BaNd2NiO5 (Immm); r2SCAN+U (remark: 4f levels left out); E above hull: 0.0 meV per atom; theoretical density: 7.00 g/cm^3; M_tot (excl. 4f): 0.00 μB per formula unit
orthorhombic CsNa2Y2BO11P2 (Cmcm); r2SCAN; E above hull: 0.0 meV per atom; atomisation energy per atom: 5.86 eV atom⁻¹; theoretical density: 3.64 g/cm^3
K2PbHgI4 (C2/m); r2SCAN+rVV10; E above hull: 64 meV per atom; atomisation energy per atom: 2.50 eV atom⁻¹; theoretical density: 5.11 g/cm^3; formation energy per atom including spin-orbit coupling: -1.011 eV atom⁻¹
orthorhombic Au2S (Cmcm); r2SCAN; E above hull: 78 meV per atom; atomisation energy per atom: 3.30 eV atom⁻¹; theoretical density: 9.88 g/cm^3; formation energy per atom including spin-orbit coupling: -0.014 eV atom⁻¹ [experimental value: Au2S (cubic, Pn-3m): density 11 g/cm³ (298 K)]
monoclinic HgHo2O4 (C2/m); r2SCAN (remark: 4f levels left out); E above hull: 0.0 meV per atom; theoretical density: 9.71 g/cm^3; formation energy per atom including spin-orbit coupling: -2.941 eV atom⁻¹
rhombohedral SnIn2NiO6 (R3); r2SCAN+U; E above hull: 39 meV per atom; theoretical density: 7.03 g/cm^3; formation energy per atom including spin-orbit coupling: -1.764 eV atom⁻¹
monoclinic MoBiAgO5 (C2/c); r2SCAN; E above hull: 148 meV per atom; atomisation energy per atom: 4.53 eV atom⁻¹; theoretical density: 5.44 g/cm^3; formation energy per atom including spin-orbit coupling: -1.343 eV atom⁻¹
tetragonal MgFr2F4 (I4/mmm); r2SCAN; E above hull: 4 meV per atom; theoretical density: 6.63 g/cm^3; formation energy per atom including spin-orbit coupling: -3.274 eV atom⁻¹
Nd2(CN2)3 (C2/m); r2SCAN (remark: 4f levels left out); E above hull: 0.0 meV per atom; theoretical density: 4.35 g/cm^3
monoclinic OsAg3Li2O6 (C2/m); r2SCAN; E above hull: 0.0 meV per atom; atomisation energy per atom: 4.14 eV atom⁻¹; theoretical density: 7.22 g/cm^3; formation energy per atom including spin-orbit coupling: -1.060 eV atom⁻¹
monoclinic Mn2Rb3Cl9 (C2/c); r2SCAN+U+rVV10; E above hull: 28 meV per atom; theoretical density: 3.10 g/cm^3
Ni3Ti3Te2O16 (Cm); r2SCAN+U; E above hull: 123 meV per atom; theoretical density: 5.02 g/cm^3; formation energy per atom including spin-orbit coupling: -1.830 eV atom⁻¹
monoclinic Nd3K3P4S16 (C2/c); r2SCAN+rVV10 (remark: 4f levels left out); E above hull: 0.0 meV per atom; theoretical density: 2.85 g/cm^3
tetragonal Ca2Rb2CsBr7 (I4/mmm); r2SCAN+rVV10; E above hull: 19 meV per atom; atomisation energy per atom: 3.61 eV atom⁻¹; theoretical density: 3.51 g/cm^3
triclinic C14H8CuF4O5 (P-1); r2SCAN+rVV10; E above hull: 263 meV per atom; atomisation energy per atom: 5.21 eV atom⁻¹; theoretical density: 1.94 g/cm^3
triclinic InCuCsP6O18 (P-1); r2SCAN+U; E above hull: 0.0 meV per atom; theoretical density: 3.29 g/cm^3
K4CuNp3O12 (I4/mmm); r2SCAN+U; E above hull: 53 meV per atom; theoretical density: 6.31 g/cm^3
orthorhombic Na3I2Cl (Immm); r2SCAN+rVV10; E above hull: 33 meV per atom; atomisation energy per atom: 2.93 eV atom⁻¹; theoretical density: 3.41 g/cm^3; formation energy per atom including spin-orbit coupling: -1.654 eV atom⁻¹
monoclinic KTi(SO4)2·H2O (P2_1/m); r2SCAN+U; E above hull: 4 meV per atom; theoretical density: 2.74 g/cm^3
monoclinic UPdSr2O6 (C2/m); r2SCAN; E above hull: 68 meV per atom; atomisation energy per atom: 5.80 eV atom⁻¹; theoretical density: 6.73 g/cm^3; formation energy per atom including spin-orbit coupling: -2.812 eV atom⁻¹
Sr2Pd(OH)8 (P21/c); r2SCAN; E above hull: 0.0 meV per atom; atomisation energy per atom: 4.07 eV atom⁻¹; theoretical density: 3.86 g/cm^3
triclinic C10H24ClGaN2O2 (P-1); r2SCAN+rVV10; E above hull: 130 meV per atom; atomisation energy per atom: 4.14 eV atom⁻¹; theoretical density: 1.52 g/cm^3
monoclinic N7H5 (P2_1/c); r2SCAN+rVV10; E above hull: 283 meV per atom; atomisation energy per atom: 3.71 eV atom⁻¹; theoretical density: 1.70 g/cm^3 [experimental value: N7H5 (solid): density 1.62 g/cm³ (single crystal)]
monoclinic Ti2Si2O7 (C2/m); r2SCAN+U; E above hull: 3 meV per atom; theoretical density: 3.60 g/cm^3